Calculations on the Ti<sub>2</sub>BN(001) surface [Cmcm] (terminated by Ti<sub>2</sub>BN over Ti<sub>2</sub>BN) with r²SCAN yield a surface relaxation Δz of the outer B atoms (relative to the slab center, outward positive) of -0.04 Å and a surface relaxation Δz of the outer N atoms (relative to the slab center, outward positive) of -0.09 Å.

Calculations on the PdSb<sub>2</sub>(111) surface [Pa-3] (terminated by 3 Sb over Sb) with r²SCAN yield a surface relaxation Δz of the outer Sb atoms (relative to the slab center, outward positive) of -0.34 Å.

Calculations on the (10-1) surface of CuRuF6 [P-1] (ending in half a plane of F over 2 F and CuRu) with r²SCAN yield a surface relaxation Δz of the outer F atoms (relative to the slab center, outward positive) of 0.09 Å.

With r²SCAN, we obtain for the Be<sub>13</sub>Gd(110) surface [Fm-3c] (terminated by Be over 2 Be) a surface relaxation Δz of the outer Be atoms (relative to the slab center, outward positive) of -0.19 Å.

Calculations on the FeCuY<sub>2</sub>O<sub>6</sub>(010) surface [P2<sub>1</sub>/c] (terminated by 2 O over Y) with r2SCAN+U yield a surface relaxation Δz of the outer O atoms (relative to the slab center, outward positive) of -0.21 Å.

With r²SCAN, we obtain for the Cu<sub>2</sub>GdSi<sub>2</sub>(101) surface [I4/mmm] (terminated by half a plane of Gd over Cu) a surface relaxation Δz of the outer Gd atoms (relative to the slab center, outward positive) of -0.25 Å.

With r²SCAN, we obtain for the Nb<sub>3</sub>LaO<sub>9</sub>(001) surface [P2<sub>1</sub>/m] (terminated by 2 O over La) a surface relaxation Δz of the outer O atoms (relative to the slab center, outward positive) of 0.02 Å.

With r²SCAN, we obtain for the VTa<sub>9</sub>O<sub>25</sub>(120) surface [I-4] (terminated by O over O, O and O) a surface relaxation Δz of the outer O atoms (relative to the slab center, outward positive) of 0.13 Å.

With r²SCAN, we obtain for the CuBiOTe(102) surface [P4/nmm] (terminated by CuO over Te) a surface relaxation Δz of the outer O atoms (relative to the slab center, outward positive) of -0.28 Å and a surface relaxation Δz of the outer Cu atoms (relative to the slab center, outward positive) of -0.94 Å.

With r²SCAN, we obtain for the Nb<sub>2</sub>ZrC<sub>2</sub>(011) surface [Immm] (terminated by Nb over C) a surface relaxation Δz of the outer Nb atoms (relative to the slab center, outward positive) of -0.13 Å.

Calculations on the Hf<sub>3</sub>O<sub>3</sub>N<sub>2</sub>(100) surface [Cmcm] (terminated by Hf<sub>3</sub>O<sub>3</sub>N<sub>2</sub> over Hf<sub>3</sub>O<sub>3</sub>N<sub>2</sub>) with r²SCAN yield a surface relaxation Δz of the outer Hf atoms (relative to the slab center, outward positive) of -0.11 Å and a surface relaxation Δz of the outer N atoms (relative to the slab center, outward positive) of -0.01 Å.

Calculations on the FeSiB(010) surface [C2/m] (terminated by FeSiB over FeSiB) with r²SCAN yield a surface relaxation Δz of the outer Si atoms (relative to the slab center, outward positive) of 0.00 Å, a surface relaxation Δz of the outer Fe atoms (relative to the slab center, outward positive) of -0.17 Å and a surface relaxation Δz of the outer B atoms (relative to the slab center, outward positive) of -0.18 Å.

Calculations on the CuY<sub>3</sub>O<sub>6</sub>(110) surface [P-1] (terminated by O over O and Y) with r²SCAN yield a surface relaxation Δz of the outer O atoms (relative to the slab center, outward positive) of -0.36 Å.

Calculations on the TmN<sub>3</sub>O<sub>9</sub>(201) surface [P2<sub>1</sub>/c] (terminated by 2 O (out of 5 O) over O (out of TmNO<sub>2</sub>), NO (out of N<sub>2</sub>O), N (out of N<sub>2</sub>O), Tm (out of TmNO<sub>2</sub>), 2 O (out of 5 O), O, 3 O (out of 5 O), NO<sub>2</sub> (out of TmNO<sub>2</sub>), NO (out of N<sub>2</sub>O), N (out of N<sub>2</sub>O), TmNO (out of TmNO<sub>2</sub>), 3 O (out of 5 O) and O) with r2SCAN+rVV10 yield a surface relaxation Δz of the outer O atoms (relative to the slab center, outward positive) of -0.06 Å.

With r²SCAN, we obtain for the Bi<sub>2</sub>GeO<sub>5</sub>(110) surface [Cmc2<sub>1</sub>] (terminated by Bi over O and O) a surface relaxation Δz of the outer Bi atoms (relative to the slab center, outward positive) of 0.12 Å.

With r2SCAN+U, we obtain for the WCoSr<sub>2</sub>O<sub>6</sub>(1-10) surface [P-1] (terminated by half a plane of Co over SrO<sub>2</sub>) a surface relaxation Δz of the outer Co atoms (relative to the slab center, outward positive) of -0.56 Å.